Formula; Space group; Method; Result
ordered PbSi1.5Ge2.5; I-4m2; rev-vdW-DF2; "cell volume (20 atoms) 524.4 Å³; volume per atom 26.22 Å³"
MgAl2Ge4As2Te2; P-3m1; r2SCAN+rVV10; "cell volume (Z = 1) 272.9 Å³; volume per atom 24.81 Å³"
Sn; P6/mmm; DFT (LDA); cell volume (1 atom) 26.02 Å³
barium bismuth vanadium oxide Ba24Bi15VO64; R3m; DFT-r2SCAN; cell volume (hexagonal axes, Z = 3) 5741 Å³
C6H6Se4; P21; r2SCAN+D3(BJ); "cell volume 444.2 Å³; number of formula units Z 2; volume per atom 13.88 Å³"
half-Heusler niobium iron antimonide; -; DFT-r2SCAN; "cell volume 208.0 Å³; number of atoms in the cell 12"
hafnium chromium phosphide HfCr6P4; P-6m2; DFT-r2SCAN; "cell volume (11 atoms) 146.1 Å³; volume per atom 13.28 Å³"
Co-Al-Cu compound Co2Al2Cu3; I4mm; DFT-PBEsol; cell volume (Z = 2) 161.7 Å³